| crystal | space group | method | result |
|---|---|---|---|
| In<sub>3</sub>Al<sub>3</sub>Se<sub>2</sub>S<sub>4</sub> | P1, #1 | SOGGA | unit-cell volume 245.6 Å³; number of atoms in the cell 12; volume per atom 20.47 Å³ |
| PtSr<sub>2</sub>O<sub>4</sub> | Cmmm, #65 | MACE-MPA-0 (machine-learned potential) | unit cell volume 238.3 Å³; number of formula units Z 2; volume per atom 17.02 Å³ |
| NiLaH<sub>4</sub> | Cmcm, #63 | r2SCAN | unit-cell volume 228.0 Å³; number of formula units Z 4 |
| CdHg<sub>4</sub>Se<sub>4</sub>Te | Imm2, #44 | PBEsol | conventional cell volume 596.4 Å³; number of atoms in the cell 20 |
| MnRh3Sb4 | Pmc21 | r²SCAN+rVV10 | unit cell volume (Z = 2) 317.3 Å³ |
| IrRhZnGa | F-43m | optB86b-vdW | cell volume V 218.3 Å³; number of formula units Z 4 |
| Zn<sub>2</sub>Pt<sub>2</sub>La | P4/mmm, #123 | HSE06 | cell volume V 98.62 Å³; number of atoms in the cell 5 |
| NbAgRu | P63/mmc | MACE-MPA-0 (machine-learned potential) | volume of the unit cell 98.06 Å³; number of formula units Z 2 |
| SnHf<sub>4</sub>S<sub>8</sub>Te<sub>2</sub> | P3m1, #156 | rVV10 | unit cell volume 369.5 Å³; number of atoms in the cell 15; volume per atom 24.64 Å³ |
| PbGa<sub>4</sub>Ca<sub>5</sub> | P4/mmm, #123 | r2SCAN | volume of the conventional unit cell 253.7 Å³; number of atoms in the cell 10 |
| Zr5Pb3Se | P63/mcm | r2SCAN | cell volume V (Z = 2) 402.3 Å³ |
| In<sub>8</sub>B<sub>2</sub>AsPSb<sub>8</sub> | C222, #21 | MACE-MPA-0 (machine-learned potential) | cell volume V (Z = 2) 1222 Å³ |
| In<sub>5</sub>CuS<sub>8</sub> thiospinel | - | r²SCAN+rVV10 | unit cell volume 1222 Å³; number of formula units Z 4 |
| Al<sub>5</sub>Fe<sub>2</sub>Ge<sub>5</sub> | Cmcm, #63 | PBE | unit-cell volume (48 atoms) 770.9 Å³ |
| InAlTe2 | R3m | LDA | unit-cell volume (hexagonal axes, 12 atoms) 325.3 Å³ |
| NiPrGe<sub>3</sub> | Cmmm, #65 | r2SCAN | conventional cell volume (20 atoms) 378.6 Å³ |
| CrB<sub>4</sub> | Pnnm, #58 | MACE-MPA-0 (machine-learned potential) | unit-cell volume (10 atoms) 74.70 Å³; volume per atom 7.470 Å³ |
| BiSrKI<sub>6</sub> | P312, #149 | WC | conventional cell volume (9 atoms) 427.0 Å³ |
| BiCu<sub>6</sub>AsS<sub>8</sub> | F-43m, #216 | PET-MAD-S 1.6 (machine-learned potential) | unit cell volume 1234 Å³; number of atoms in the cell 64 |
| HgTe | P3221 | PET-OMAD-S (machine-learned potential) | volume of the unit cell 179.2 Å³; number of atoms in the cell 6 |
| A15 Ta3Si | Pm-3n | PW91 | unit-cell volume (Z = 2) 134.6 Å³; volume per atom 16.82 Å³ |
| NbMoN | P4/nmm | rVV10 | cell volume V (6 atoms) 77.91 Å³ |
| HfCa<sub>3</sub>CAs<sub>2</sub> | P-6m2, #187 | PBEsol | cell volume (7 atoms) 164.1 Å³ |
| Sr2SiO4 | I4/mmm | PBEsol+D3 | cell volume V 164.4 Å³; number of formula units Z 2 |